First-principles data

Formula & Symmetry & Functional & K$_0$ [GPa] \\
\hline
NiMn2Se4 & Fd-3m & r²SCAN & 67 \\
BaRhSn$_3$ & No. 107 & r²SCAN & 68 \\
AuMn$_2$N & No. 11 & r²SCAN & 128 \\
Ca$_2$Ga$_3$Rh & No. 194 & r²SCAN & 77 \\